Simulation summary

SevenNet-0 (machine-learned potential) predicts that CaGaAlSe2S2 in P21 (-0.8% biaxial strain in the (010) plane) has an E_strain of 0.956 meV atom⁻¹ and an average in-plane normal stress (+ tensile, − compressive) of -0.766 GPa. GGA-PBEsol predicts that Ga2SiS in I-42d ([100] axis strained by +2%, remaining dimensions unchanged) has an E_strain of 2.581 meV atom⁻¹ and a uniaxial stress σ (positive in tension) of 1.924 GPa. GGA-PBEsol predicts that Hg2SeTe in R3m (+4.5% biaxial strain in the (11-20) plane) has an E_strain of 27.29 meV atom⁻¹ and an average in-plane normal stress (+ tensile, − compressive) of 3.049 GPa. r²SCAN gives In3Al2P2N2As in Pm (+1% [001] uniaxial strain) an E_strain of 0.848 meV atom⁻¹ and a uniaxial stress σ (positive in tension) of 1.470 GPa. MEAM (force field) predicts that CoPt3 in C2/m ((001) in-plane biaxial strain of +2.4%) has an E_strain of 15.15 meV atom⁻¹ and an average in-plane normal stress (+ tensile, − compressive) of 7.160 GPa. SevenNet-l3i5 (machine-learned potential) gives LaPtPdIn2 in P4/nmm (+0.75% shear strain between [110] and [001]) an E_strain of 0.038 meV atom⁻¹ and a shearing stress (τ) of 0.083 GPa. PET-OMAD-S (machine-learned potential) gives 1T-PdSe2 in P-3m1 (+3.6% shear deformation between [0001] and [1-100]) (remark: doubtful: it relaxed to a cell whose proportions differ from the given one's by over 8%) an E_strain of 1.350 meV atom⁻¹ and a shearing stress (τ) of 0.678 GPa. r²SCAN predicts that Si5C3 in I-42m (+3% [001] uniaxial strain) has an E_strain of 8.773 meV atom⁻¹ and a uniaxial stress σ (positive in tension) of 7.721 GPa.